Calculated properties

Compound, Symmetry, Case, Functional, Remark, Result
InSbO4, P21/c, conduction electrons, HSE06 + SOC, -, highest power factor normalised by the relaxation time at room temperature 2.1 ×10¹⁰ W/(m K² s); highest power factor normalised by the relaxation time at 600 K 5.7 ×10¹⁰ W/(m K² s); highest power factor normalised by the relaxation time at 900 K 10 ×10¹⁰ W/(m K² s)
In2Te2S, C2/m, holes in the valence band, r2SCAN + SOC, -, highest power factor normalised by the relaxation time at room temperature 4.7 ×10¹⁰ W/(m K² s); highest power factor normalised by the relaxation time at 600 K 9.4 ×10¹⁰ W/(m K² s); highest power factor normalised by the relaxation time at 900 K 14 ×10¹⁰ W/(m K² s)
Sr3ZnO4, Cmmm, electrons, r2SCAN + SOC, -, highest power factor normalised by the relaxation time at room temperature 2.4 ×10¹⁰ W/(m K² s); highest power factor normalised by the relaxation time at 600 K 6.6 ×10¹⁰ W/(m K² s); highest power factor normalised by the relaxation time at 900 K 12 ×10¹⁰ W/(m K² s)
Bi2Te3-type In2Te3, R-3m, conduction electrons, HSE06 + SOC, -, highest power factor normalised by the relaxation time at 900 K 2.5 ×10¹⁰ W/(m K² s)
Ba2MgAsP, Cmc21, holes, r2SCAN + SOC, -, maximum power factor divided by relaxation time at room temperature with a Seebeck coefficient magnitude of at least 100 μV/K 5.2 ×10¹⁰ W/(m K² s)
BaZnBi2, I4/mmm, conduction electrons, r2SCAN + SOC, "The undoped crystal's own electrons and holes change the coefficient by 10 μV/K or more up to 10²⁰ per cm³ at 300 K, up to 10²¹ at 600 K and up to 10²¹ at 900 K, and the second set's often at heavier doping and lower temperature too. Those values, of which some even have their sign reversed, hang on the overlap, and on giving electrons and holes the same relaxation time. r2SCAN can close a real gap. HSE06 gives these bands no gap", highest power factor normalised by the relaxation time at room temperature 63 ×10¹⁰ W/(m K² s); highest power factor normalised by the relaxation time at 600 K 95 ×10¹⁰ W/(m K² s); highest power factor normalised by the relaxation time at 900 K 85 ×10¹⁰ W/(m K² s)
YbCdGe, P-62m, conduction electrons, r2SCAN + SOC, "The undoped crystal's own electrons and holes change the coefficient by 10 μV/K or more up to 10²⁰ per cm³ at 300 K, up to 10²¹ at 600 K and up to 10²¹ at 900 K, and the second set's often at heavier doping and lower temperature too. Those values hang on the overlap, and on giving electrons and holes the same relaxation time. r2SCAN can close a real gap", highest power factor normalised by the relaxation time at room temperature 51 ×10¹⁰ W/(m K² s); highest power factor normalised by the relaxation time at 600 K 88 ×10¹⁰ W/(m K² s); highest power factor normalised by the relaxation time at 900 K 88 ×10¹⁰ W/(m K² s)
BiAl2Se4, P4/nnc, conduction electrons, r2SCAN + SOC, -, highest power factor normalised by the relaxation time at room temperature 6.8 ×10¹⁰ W/(m K² s); highest power factor normalised by the relaxation time at 600 K 7.2 ×10¹⁰ W/(m K² s); highest power factor normalised by the relaxation time at 900 K 6.0 ×10¹⁰ W/(m K² s)
orthorhombic MgGeN2, Pna21, holes in the valence band, r2SCAN + SOC, -, highest power factor normalised by the relaxation time at room temperature 10 ×10¹⁰ W/(m K² s); highest power factor normalised by the relaxation time at 600 K 25 ×10¹⁰ W/(m K² s); highest power factor normalised by the relaxation time at 900 K 33 ×10¹⁰ W/(m K² s)
Sr2BiGaO6, I4/m, holes in the valence band, r2SCAN + SOC, "The undoped crystal's own electrons and holes change the coefficient by 10 μV/K or more up to 10¹⁹ per cm³ at 900 K, and the second set's often at heavier doping and lower temperature too. Those values hang on the gap, and on giving electrons and holes the same relaxation time. r2SCAN usually makes a gap too narrow. HSE06 gives these bands a gap of 1.80 eV", highest power factor normalised by the relaxation time at room temperature 31 ×10¹⁰ W/(m K² s); highest power factor normalised by the relaxation time at 600 K 51 ×10¹⁰ W/(m K² s); highest power factor normalised by the relaxation time at 900 K 57 ×10¹⁰ W/(m K² s)
Li8TaNb7O24, R3, conduction electrons, r2SCAN + SOC, -, highest power factor normalised by the relaxation time at room temperature 25 ×10¹⁰ W/(m K² s); highest power factor normalised by the relaxation time at 600 K 42 ×10¹⁰ W/(m K² s); highest power factor normalised by the relaxation time at 900 K 44 ×10¹⁰ W/(m K² s)
CuAlSeS, I212121, conduction electrons, r2SCAN + SOC, -, maximum power factor divided by relaxation time at room temperature with a Seebeck coefficient magnitude of at least 100 μV/K 1.9 ×10¹⁰ W/(m K² s); maximum power factor divided by relaxation time at 600 K with a Seebeck coefficient magnitude of at least 100 μV/K 9.6 ×10¹⁰ W/(m K² s); maximum power factor divided by relaxation time at 900 K with a Seebeck coefficient magnitude of at least 100 μV/K 25 ×10¹⁰ W/(m K² s)
AgMgInF6, P42nm, conduction electrons, HSE06 + SOC, -, highest power factor normalised by the relaxation time at room temperature 3.0 ×10¹⁰ W/(m K² s); highest power factor normalised by the relaxation time at 600 K 8.5 ×10¹⁰ W/(m K² s); highest power factor normalised by the relaxation time at 900 K 16 ×10¹⁰ W/(m K² s)
Ga4AlSb5, R3m, electrons, HSE06 + SOC, -, maximum power factor divided by relaxation time at 600 K with a Seebeck coefficient magnitude of at least 100 μV/K 33 ×10¹⁰ W/(m K² s); maximum power factor divided by relaxation time at 900 K with a Seebeck coefficient magnitude of at least 100 μV/K 70 ×10¹⁰ W/(m K² s)
TiCoRuAl, F-43m, holes, r2SCAN + SOC, "The undoped crystal's own electrons and holes change the coefficient by 10 μV/K or more up to 10¹⁹ per cm³ at 300 K, up to 10²⁰ at 600 K and up to 10²⁰ at 900 K, and the second set's often at heavier doping and lower temperature too. Those values hang on the gap, and on giving electrons and holes the same relaxation time. HSE06 gives these bands a gap of 0.80 eV", highest power factor normalised by the relaxation time at room temperature 10 ×10¹⁰ W/(m K² s); highest power factor normalised by the relaxation time at 600 K 26 ×10¹⁰ W/(m K² s); highest power factor normalised by the relaxation time at 900 K 48 ×10¹⁰ W/(m K² s)
NbCl4, C2/m, conduction electrons, HSE06 + SOC, -, highest power factor normalised by the relaxation time at room temperature 7.4 ×10¹⁰ W/(m K² s); highest power factor normalised by the relaxation time at 600 K 13 ×10¹⁰ W/(m K² s); highest power factor normalised by the relaxation time at 900 K 13 ×10¹⁰ W/(m K² s)
SrBi6O4(PO4)4, P-1, electrons, HSE06 + SOC, -, highest power factor normalised by the relaxation time at room temperature 10 ×10¹⁰ W/(m K² s); highest power factor normalised by the relaxation time at 600 K 12 ×10¹⁰ W/(m K² s); highest power factor normalised by the relaxation time at 900 K 12 ×10¹⁰ W/(m K² s)
CaSnN2, R-3m, conduction electrons, HSE06 + SOC, -, highest power factor normalised by the relaxation time at room temperature 1.8 ×10¹⁰ W/(m K² s); highest power factor normalised by the relaxation time at 600 K 5.0 ×10¹⁰ W/(m K² s); highest power factor normalised by the relaxation time at 900 K 8.9 ×10¹⁰ W/(m K² s)
Ca2ZnGe2O7, P-421m, electrons, r2SCAN + SOC, -, highest power factor normalised by the relaxation time at room temperature 2.7 ×10¹⁰ W/(m K² s); highest power factor normalised by the relaxation time at 600 K 7.3 ×10¹⁰ W/(m K² s); highest power factor normalised by the relaxation time at 900 K 13 ×10¹⁰ W/(m K² s)
Ca4PtO6, R-3c, holes in the valence band, HSE06 + SOC, "The holes are so heavy that they may hop rather than move in bands, which the calculation assumes", highest power factor normalised by the relaxation time at room temperature 7.4 ×10¹⁰ W/(m K² s); highest power factor normalised by the relaxation time at 600 K 7.4 ×10¹⁰ W/(m K² s); highest power factor normalised by the relaxation time at 900 K 7.0 ×10¹⁰ W/(m K² s)
Y6MoO12, R-3, holes in the valence band, r2SCAN + SOC, -, highest power factor normalised by the relaxation time at room temperature 19 ×10¹⁰ W/(m K² s); highest power factor normalised by the relaxation time at 600 K 21 ×10¹⁰ W/(m K² s); highest power factor normalised by the relaxation time at 900 K 20 ×10¹⁰ W/(m K² s)
SrAlO(BO3), Pccn, holes in the valence band, HSE06 + SOC, "The holes are so heavy that they may hop rather than move in bands, which the calculation assumes", highest power factor normalised by the relaxation time at 900 K 8.0 ×10¹⁰ W/(m K² s)
CsK2Ho(PO4)2, P-3m1, conduction electrons, r2SCAN + SOC, -, highest power factor normalised by the relaxation time at room temperature 3.1 ×10¹⁰ W/(m K² s); highest power factor normalised by the relaxation time at 600 K 11 ×10¹⁰ W/(m K² s); highest power factor normalised by the relaxation time at 900 K 21 ×10¹⁰ W/(m K² s)
Li2BaCd2Ge2, R-3m, electrons, HSE06 + SOC, -, highest power factor normalised by the relaxation time at 900 K 5.5 ×10¹⁰ W/(m K² s)
BiZrO4, P-1, conduction electrons, HSE06 + SOC, -, highest power factor normalised by the relaxation time at room temperature 4.4 ×10¹⁰ W/(m K² s); highest power factor normalised by the relaxation time at 600 K 11 ×10¹⁰ W/(m K² s); highest power factor normalised by the relaxation time at 900 K 15 ×10¹⁰ W/(m K² s)
A-type Y2O3, -, holes in the valence band, r2SCAN + SOC, -, maximum power factor divided by relaxation time at room temperature with a Seebeck coefficient magnitude of at least 100 μV/K 12 ×10¹⁰ W/(m K² s)
Lu2Hf2O7, C2/m, holes in the valence band, r2SCAN + SOC, -, highest power factor normalised by the relaxation time at room temperature 7.2 ×10¹⁰ W/(m K² s); highest power factor normalised by the relaxation time at 600 K 12 ×10¹⁰ W/(m K² s); highest power factor normalised by the relaxation time at 900 K 13 ×10¹⁰ W/(m K² s)
dolomite-type MgSn(BO3)2, -, holes in the valence band, HSE06 + SOC, -, highest power factor normalised by the relaxation time at room temperature 42 ×10¹⁰ W/(m K² s); highest power factor normalised by the relaxation time at 600 K 59 ×10¹⁰ W/(m K² s); highest power factor normalised by the relaxation time at 900 K 62 ×10¹⁰ W/(m K² s)
BaSrNF, R3m, holes, HSE06 + SOC, "The holes are so heavy that they may hop rather than move in bands, which the calculation assumes", highest power factor normalised by the relaxation time at room temperature 19 ×10¹⁰ W/(m K² s); highest power factor normalised by the relaxation time at 600 K 17 ×10¹⁰ W/(m K² s); highest power factor normalised by the relaxation time at 900 K 16 ×10¹⁰ W/(m K² s)
BaGa2Se4, Cccm, electrons, HSE06 + SOC, -, highest power factor normalised by the relaxation time at room temperature 3.5 ×10¹⁰ W/(m K² s); highest power factor normalised by the relaxation time at 600 K 11 ×10¹⁰ W/(m K² s); highest power factor normalised by the relaxation time at 900 K 20 ×10¹⁰ W/(m K² s)
β-SnS, Cmcm, conduction electrons, HSE06 + SOC, -, highest power factor normalised by the relaxation time at room temperature 11 ×10¹⁰ W/(m K² s); highest power factor normalised by the relaxation time at 600 K 41 ×10¹⁰ W/(m K² s); highest power factor normalised by the relaxation time at 900 K 82 ×10¹⁰ W/(m K² s)
Na2[B(OH)4]Cl, P4/nmm, holes, r2SCAN + SOC, "The holes are so heavy that they may hop rather than move in bands, which the calculation assumes", highest power factor normalised by the relaxation time at room temperature 12 ×10¹⁰ W/(m K² s); highest power factor normalised by the relaxation time at 600 K 18 ×10¹⁰ W/(m K² s); highest power factor normalised by the relaxation time at 900 K 18 ×10¹⁰ W/(m K² s)